Computed values

Y2NiPdO6 (P21/c) | r2SCAN+U | rigidity modulus 76.5 GPa | E-modulus 202 GPa | Poisson ratio (ν) 0.32 | ρ 6.44 g/cm3 | bulk modulus of elasticity 185 GPa | universal anisotropic index 0.23
Mg2CoWO6 (#14) | r2SCAN+U | hole band mass in a direction inclined at 11° to [001] 9.6 m_e | b-axis hole mass mh,b 16 m_e | effective hole mass along a direction tilted 11° from the normal to the b–c plane 25 m_e
L21 Pd2TiSn | PBE | magnetization M 0.00 Bohr magnetons per atom
Sc5TiAs6 (C2/m) | PBEsol | Debye temperature from elastic constants 418.9 K
TaTe4I (P-1) | r2SCAN with independent particles and HSE06's gap | difference in optical absorption threshold between polarizations 0.18 eV | high-frequency dielectric constant ε∞ in the independent-particle approximation 16.94 | maximum theoretical power conversion efficiency (PCE) of a solar absorber layer 500 nm thick 21.2 % | abs. coeff. (589 nm) 36.22 per μm
ThNCl (#129) | r2SCAN | second-order elastic constant C11 184 GPa | second-order elastic constant C12 61.6 GPa | second-order elastic constant C13 60.6 GPa | second-order elastic constant C33 102 GPa | second-order elastic constant C44 30.7 GPa | second-order elastic constant C66 89.7 GPa
211 MAX phase V2AlC | r2SCAN | ε′(633 nm) 8.8 | imaginary part of the dielectric function at 633 nm 14
cubic perovskite YRh3B | r2SCAN+rVV10 | ΔHf -0.82 eV/atom
Fe2Al (#141) | r2SCAN | ε′(633 nm) -6.3 | imaginary part of the dielectric function at 633 nm 17
Ir4ZnAl3 (#47) | r2SCAN | N(EF) with SOC 0.14 per eV per atom | cohesive energy with SOC 5.58 eV/atom
Y2TiPt4Si3 (P-4m2) | r2SCAN | N(EF) with SOC 0.76 per eV per atom | cohesive energy with SOC 5.90 eV/atom
Fe5Al (#65) | r2SCAN | orbital-resolved DOS at EF for Fe 3d (eV⁻¹ per Fe atom) 0.65 | orbital-resolved DOS at EF for Al 3p (eV⁻¹ per Al atom) 0.20
Mg2Pb2SeTe3 (#115) | r2SCAN | harmonic average of the effective mass of holes over crystal directions 0.972 m_e
YAgGa (#189) | r2SCAN | Ag–Ga nearest-neighbor distance 2.74 Å | Y–Ga nearest-neighbor distance 3.01 Å
La2O2(O2) (#12), evaluated at temperature T = 300 K | r2SCAN | lattice thermal conductivity 6.9 W m⁻¹ K⁻¹ | isotopically pure κph 6.9 W m⁻¹ K⁻¹ | lattice thermal conductivity at a grain size of 100 nm 5.1 W m⁻¹ K⁻¹ | lattice thermal diffusivity (D_lat) 3.0 mm²/s | constant-volume heat capacity 2.30 MJ/(m³ K)
Ca2Ga7Ge (#99) | r2SCAN | V/N 20.2 Å3/atom
amorphous HfAl2O5, Ti on Hf's site | HSE06 (remark: this method failed its lab check; a learned potential made the glass) | std. dev. of the 0/-1 charge transition level (above VBM, over sites) 0.35 eV | std. dev. of the -1/-2 charge transition level (above VBM, over sites) 0.26 eV
HfTaC (#156) | r2SCAN | magnetization M 0.12 Bohr magnetons per atom
K4Co(PO4)2 (#12) | r2SCAN+U shifted to the HSE06 gap | refractive index along the b axis at 589 nm 1.60 | 589 nm refractive index along an indicatrix axis inclined at 41° to a 1.61 | n(589 nm) at 36° from c 1.64
LiPt7 (#225) | r2SCAN (remark: metallic, and in good metals electrons carry most of the heat) | K/G 2.91 | longitudinal speed of sound 4.28 km s⁻¹ | vt 2.08 km s⁻¹ | Debye-averaged speed of sound 2.34 km s⁻¹ | Debye temperature (ΘD) 283 K | amorphous limit of the lattice thermal conductivity 0.78 W m⁻¹ K⁻¹
Pm-3m YMg(110) on Im-3m Mo(110) | r2SCAN+rVV10 | work of interfacial separation 3.13 J/m² | closest atomic contact across the interface 2.75 Å | V_CPD -0.98 eV
LaY2Mg3Ir3 (#38) | r2SCAN | average atomic basin volume of lanthanum from Bader analysis 21.9 Å^3 | average atomic basin volume of yttrium from Bader analysis 16.1 Å^3 | average atomic basin volume of magnesium from Bader analysis 6.8 Å^3 | average atomic basin volume of iridium from Bader analysis 38.5 Å^3
InCl (Cmcm) | r2SCAN + SOC | undoped Seebeck coefficient at 600 K -24 μV/K | undoped Seebeck coefficient at 900 K -44 μV/K
Tl2ZrS3 (#11), n-type carriers | r2SCAN + SOC (remark: The undoped crystal's own electrons and holes change the coefficient by 10 μV/K or more up to 10¹⁸ per cm³ at 900 K, and the second set's often at heavier doping and lower temperature too. Those values hang on the gap, and on giving electrons and holes the same relaxation time. r2SCAN usually makes a gap too narrow. HSE06 gives these bands a gap of 1.31 eV) | thermopower S with 1e+18 carriers/cm³ at 900 K -530 μV/K | thermopower S with 1e+19 carriers/cm³ at 900 K -537 μV/K | thermopower S with 1e+20 carriers/cm³ at 900 K -342 μV/K | thermopower S with 1e+21 carriers/cm³ at 900 K -152 μV/K